Simulation summary

formula & symmetry & functional & remark & result \\
\hline
Ge4Sn2S4TeSe & Cm & PET-MAD-S 1.6 (machine-learned potential) & doubtful: it relaxed to a cell whose proportions differ from the given one's by over 8% & unit cell volume 589.9 Å³; number of formula units Z 2 \\
CaAgBi & P6_3/mmc & r2SCAN+SOC & - & cell volume 163.6 Å³; number of formula units Z 2; volume per atom 27.26 Å³ \\